r²SCAN run on Sr₂NiGe₃ (space group Pmm2) finished: conventional cell volume = 141.7 Å³, number of formula units Z = 1
r²SCAN+rVV10 run on TiP2Se6 (space group R3) finished: cell volume V (hexagonal axes) = 694.4 Å³, number of atoms in the cell = 27
r²SCAN run on Sc₃TiCo₄ (space group P4/mmm) finished: unit cell volume (Z = 1) = 119.3 Å³, volume per atom = 14.91 Å³
MACE-MPA-0 (machine-learned potential) run on La₂CoAlO₆ (space group R3̄) finished: volume of the unit cell (hexagonal axes, Z = 3) = 348.5 Å³, volume per atom = 11.62 Å³
GGA-PBEsol run on Rb₂BaCd₂Se₂S₂ (space group Cm) finished: conventional cell volume (Z = 2) = 565.0 Å³, volume per atom = 31.39 Å³
GGA-PBEsol run on MgZn2Al2Ge2 (space group P-3m1) finished: unit cell volume = 131.6 Å³, number of formula units Z = 1
r²SCAN run on rock-salt InN (space group Fm3̄m) finished: unit cell volume = 100.9 Å³, number of atoms in the cell = 8
r²SCAN run on CuMnTeO6 (space group P42nm) finished: unit cell volume (18 atoms) = 185.9 Å³
r²SCAN+SOC run on ScCdNi₄ (space group F4̄3m) finished: volume of the conventional unit cell (24 atoms) = 316.1 Å³
r²SCAN+rVV10 run on K₂AgUSe₄ (space group P2/m) finished: unit cell volume (Z = 1) = 220.5 Å³
HSE06 run on Pb7Bi2 (space group P-31m) finished: cell volume (9 atoms) = 280.2 Å³
r²SCAN run on LiCu₂BP₂O₈(OH)₂ (space group C2/c) finished: cell volume = 696.2 Å³, number of atoms in the cell = 72
GGA-PBEsol run on zinc-blende Si₀.₅Ge₀.₅ finished: cell volume (8 atoms) = 170.0 Å³
r²SCAN run on CuBe₂GaS₄ (space group I4̄) finished: cell volume V (16 atoms) = 261.4 Å³
r²SCAN run on ThCr2Si2-type LuIr₂Si₂ finished: unit cell volume = 160.0 Å³, number of atoms in the cell = 10
r²SCAN run on TlPO₄·H₂O (space group P1̄) finished: conventional cell volume (18 atoms) = 194.2 Å³
r²SCAN run on CrGe₄ (space group Pmma) finished: unit cell volume (80 atoms) = 1667 Å³
r²SCAN run on In₂BNSb₂ (space group Cm) finished: cell volume (Z = 2) = 264.5 Å³
optB88-vdW run on Na2CdSnSe4 (space group I-4) finished: unit cell volume = 496.1 Å³, number of atoms in the cell = 16
BLYP run on delta3-MoN finished: unit-cell volume = 170.1 Å³, number of atoms in the cell = 16
GGA-PBEsol run on RbTaCl₆ (space group C2/m) (remark: doubtful: it relaxed to a cell whose proportions differ from the given one's by over 8%) finished: volume of the conventional unit cell (Z = 2) = 453.5 Å³, volume per atom = 28.34 Å³
GGA-PBEsol run on ordered Sn₀.₂₅Ge₀.₇₅S₀.₂₅Te₀.₂₅Se₀.₅ (space group Amm2) finished: cell volume (32 atoms) = 748.9 Å³
GFN1-xTB (tight binding) run on wurtzite GaP finished: volume of the conventional unit cell (Z = 2) = 90.13 Å³
vdW-DF-cx run on WOBr₂I₂ (space group C2/m) finished: conventional cell volume = 338.8 Å³, number of atoms in the cell = 12, volume per atom = 28.23 Å³